DFT results

| compound | symmetry | theory | M_tot [μB per formula unit] |
|---|---|---|---|
| BiRh2Te3 | P2_1/m, no. 11 | r2SCAN | 0.00 |